HgSe2 in P3121
functional: HSE06
calculated band gap: 1.67 eV